Compound & Space group & System & Method & Remark & Result \\
\hline
monoclinic MoAu5 & P2/m & -0.8% biaxial strain in the (001) plane & DFT (PBEsol) & - & net magnetic moment 0.00 μB per atom \\
cubic Ca2NF & Fd-3m & gadolinium on the calcium site (Gd_Ca) & r²SCAN with HSE06 band edges & 4f levels left out & transition level above valence band (+1/0) 1.96 eV; transition level below conduction band (+1/0) 1.04 eV; transition level above valence band (0/-1) 2.46 eV; transition level below conduction band (0/-1) 0.53 eV \\
triclinic SO2 & P1 & at 2 GPa & HSE06+D3 & - & longest distance from S to its first shell of neighbours 1.429 Å \\
rhombohedral Y6NbO12 & R-3 & - & r2SCAN meta-GGA & - & distance to the next valence band of its spin 0.00 eV \\
Cs2PaNpS4 & P2/m & 237Np Mössbauer spectrum & r²SCAN+rVV10 & - & isomer shift against NpAl2 (Np) 23 mm/s \\
tetragonal ordered Zr0.5Ti0.5Nb2Cd & P-4m2 & 1 + 1 superlattice & rVV10 & - & density of states within about 0.4 eV of the Fermi level 1.228 states/eV per atom \\
orthorhombic ScRh5 & Cmmm & - & r2SCAN meta-GGA & - & mean Bader basin volume (Sc) 9.2 Å³; mean Bader basin volume (Rh) 15.5 Å³ \\
triclinic Pb2B2O5 & P1 & - & r2SCAN meta-GGA & - & electron Frohlich coupling 3.53; electron polaron binding 168 meV; electron polaron mass 2.7 m_e; hole Frohlich coupling 5.92; mean longitudinal polar phonon 46 meV \\
rhombohedral InFeB2O6 & R-3 & - & DFT (PBEsol) & not the ground state & volume 9.7 Å³ per atom \\
Ba8Sn2Bi & C2/m & - & r2SCAN meta-GGA & - & net magnetic moment 0.00 μB per atom \\
rhombohedral In2Ga4P5As & R3 & sulfur on the phosphorus site (S_P) (next to 4 Ga), 1 in 10 & HSE06 hybrid DFT & doubtful: it includes the strain energy of another functional's geometry & substitution energy 0.86 eV \\
tetragonal Hf9InSn2 & P4/mmm & - & r2SCAN meta-GGA & - & electrons per atom (filled shells, Hf 5d) 3.1; band centre from the Fermi level (filled shells, Hf 5d) -1.73 eV; electrons per atom (filled shells, In 5s) 1.0; band centre from the Fermi level (filled shells, In 5s) -6.59 eV; electrons per atom (filled shells, In 5p) 2.5; band centre from the Fermi level (filled shells, In 5p) -2.76 eV \\
Au4In & C2/m & - & r2SCAN meta-GGA & - & mean Bader basin volume (Au) 19.0 Å³; mean Bader basin volume (In) 15.2 Å³ \\
low-cristobalite AlPO4 & C2221 & electrons & HSE06+SOC & - & Seebeck coefficient at 900 K (doping 1e+18 per cm³) -558 μV/K; Seebeck coefficient at 900 K (doping 1e+19 per cm³) -361 μV/K; Seebeck coefficient at 900 K (doping 1e+20 per cm³) -176 μV/K \\
Heusler Ru2TiSn & Fm-3m & free holes & HSE06+SOC & - & highest power factor over relaxation time (300 K) 6.9 ×10¹⁰ W/(m K² s); highest power factor over relaxation time (600 K) 17 ×10¹⁰ W/(m K² s); highest power factor over relaxation time (900 K) 29 ×10¹⁰ W/(m K² s) \\
monoclinic SrOs3RhB4 (101) surface & P2 & - & r2SCAN meta-GGA & - & surface energy 1.95 J/m² \\